Computed values

Calculations on Mg4Rh7Sb6 [Im-3m] with r2SCAN meta-GGA yield a real part of the dielectric function at 633 nm of 3.7 and an imaginary part of the dielectric constant at a wavelength of 633 nm of 25.
With r2SCAN meta-GGA, we obtain for a Pb-on-Si substitution (Pb_Si) in amorphous O-Si (33.3 at.% Si, balance O) (mean over sites, Fermi level at the valence band's top, against fcc Pb and Si) (remark: the same calculation in HSE06 failed its lab check; a learned potential made the glass) a ΔEf (charge state +1) of 8.24 eV, a ΔEf (charge state 0) of 7.91 eV, a ΔEf (charge state -1) of 11.05 eV and a ΔEf (charge state -2) of 15.05 eV.
With TM, we obtain for hafnium rhodium copper silicide (HfRhCuSi2) [I-4m2] a cell volume per atom of 14.3 A^3/atom.
With r2SCAN meta-GGA, we obtain for intermetallic Y2NiZn16 [R3m] a number of 4d electrons per yttrium atom in filled states of 3.0, an EF-referenced center of mass of the occupied Y 4d partial DOS of -2.05 eV, a number of 3d electrons per nickel atom in filled states of 9.1, an EF-referenced center of mass of the occupied Ni 3d partial DOS of -1.47 eV, a number of 3d electrons per zinc atom in filled states of 10 and an EF-referenced center of mass of the occupied Zn 3d partial DOS of -7.69 eV.
With r2SCAN with HSE06's shift, we obtain for amorphous Al71Mg29 oxide (remark: a learned potential made the glass) a calculated E_Tauc of 5.047 eV and a n(633 nm) of 1.665.
Calculations on amorphous Si64Na27P9 oxide with r2SCAN+rVV10 (remark: a learned potential made the glass; this method failed its lab check; its conductivities tend to be low) yield a 100 K thermal conductivity by the Allen-Feldman (AF) method of 0.415 W m⁻¹ K⁻¹, a 150 K thermal conductivity by the Allen-Feldman (AF) method of 0.555 W m⁻¹ K⁻¹, a 200 K thermal conductivity by the Allen-Feldman (AF) method of 0.648 W m⁻¹ K⁻¹, a 250 K thermal conductivity by the Allen-Feldman (AF) method of 0.715 W m⁻¹ K⁻¹, a 400 K thermal conductivity by the Allen-Feldman (AF) method of 0.836 W m⁻¹ K⁻¹ and a 500 K thermal conductivity by the Allen-Feldman (AF) method of 0.880 W m⁻¹ K⁻¹.
With r2SCAN meta-GGA, we obtain for Sr5LaZn6 [Cmmm] a cell volume per atom of 28.7 A^3/atom.
With r2SCAN+U, we obtain for bismuth tungsten oxide (Bi17W3O34) [P1] a net μ_spin (SOC) of 0.96 μB per formula unit.
With r2SCAN meta-GGA, we obtain for the 193Ir Mössbauer spectrum of intermetallic NiIr2Zn [Cm] a site-averaged isomer shift δIS (rel. to Ir metal) of 0.33 mm/s.
Calculations on CaCuLaS2Se [Cmcm] with r2SCAN shifted to the HSE06 gap yield a refractive index in the long-wavelength limit of 2.47, a high-frequency dielectric constant ε∞ of 6.11, a refractive index n (λ = 589 nm) of 2.66, a static electronic birefringence of 0.084, an optical anisotropy Δn (589 nm) of 0.074 and a direct-transition absorption onset at α = 1 × 10⁴ cm⁻¹ of 2.63 eV.
Calculations on Mo0.5W0.5S2 on PtS2 with r2SCAN+rVV10 with HSE06 band edges yield an Ec(Mo0.5W0.5S2) - Ec(PtS2) of 0.263 eV.
Calculations on ordered Hf0.5Ti2.5Fe2 [P4/mmm] with r2SCAN meta-GGA yield an intensity reflection coefficient at 450 nm of 57 %, an intensity reflection coefficient at 550 nm of 57 %, an intensity reflection coefficient at 633 nm of 58 % and an intensity reflection coefficient at 650 nm of 57 %.